Simulation summary

cubic zinc ferrite (No. 227) was studied in GGA-PBEsol, where its total spin moment per formula unit equals 2.00 μB. Within r²SCAN, cubic TiMnIrZn (No. 216) is found to have a total spin moment of 3.73 μB per formula unit. Within r2SCAN+U+rVV10, cubic Ni6GeO8 (No. 225) is found to have a magnetic moment per formula unit of 0.00 μB. Within r²SCAN, rhombohedral ZnGaON (No. 160) is found to have a total spin moment per formula unit of 0.00 μB. Mo2FeNi (P4/mmm) was studied in r²SCAN, where its magnetic moment equals 1.35 μB/formula unit. Within r²SCAN, tetragonal NdZn2Al2 (No. 139) (remark: 4f moments left out) is found to have a total spin moment of 0.00 μB per formula unit. Within r²SCAN, rhombohedral TiMoC2 (No. 166) is found to have a total spin moment per formula unit of 0.00 μB. Within r2SCAN0, kyanite (Al2SiO5) is found to have a magnetic moment per formula unit of 0.00 μB. Ti4PbC2Bi (P-6m2) was studied in r²SCAN, where its magnetic moment equals 0.00 μB/formula unit. Within r2SCAN+rVV10, triclinic SrS4O13 (No. 1) is found to have a magnetic moment of 0.00 μB per formula unit. cubic TaRu27Si26 (No. 221) was studied in r²SCAN, where its M_tot per f.u. equals 0.00 Bohr magnetons. monoclinic BaFeTeO6 (No. 5) was studied in r²SCAN, where its magnetic moment equals 0.00 μB per formula unit. Within GGA-PBE, rhombohedral manganese(II) oxide (No. 166) is found to have a M_tot per f.u. of 0.00 Bohr magnetons. Within r2SCAN+U, monoclinic Na2CrF4 (No. 14) (remark: the magnetic order is undecided) is found to have a M_tot per f.u. of 4.00 Bohr magnetons. Within r2SCAN+rVV10, Sc2NCl (P63/mmc) is found to have a total spin moment of 0.00 μB/formula unit. InBi (Pnnm) was studied in r2SCAN+rVV10, where its M_tot per f.u. equals 0.00 Bohr magnetons. Within HSE, tetragonal EuCu2Ga2 (No. 129) (remark: another spin order may be lower) is found to have a net moment per formula unit of 7.21 μB. rhombohedral CsTlO2 (No. 166) was studied in r2SCAN+rVV10, where its magnetic moment equals 0.00 μB/formula unit. Within r²SCAN, tetragonal CsHf6Si10Te2 (No. 115) is found to have a total magnetic moment per formula unit of 0.00 μB. Within r²SCAN, tetragonal MoZn2Al (No. 123) is found to have a total moment μ_tot of 0.46 μB per formula unit. Within r²SCAN, YCoZn4 (P-6m2) is found to have a magnetic moment of 0.00 μB per formula unit. Within r²SCAN, orthorhombic Fe3O3N (No. 46) is found to have a total magnetic moment of 4.98 μB/formula unit. tetragonal Li2Cu9NiGa4S16 (No. 121) was studied in r²SCAN, where its total magnetic moment equals 2.6 μB per formula unit. Within r²SCAN, monoclinic MgZn2O3 (No. 14) is found to have a total magnetic moment of 0.00 μB/formula unit.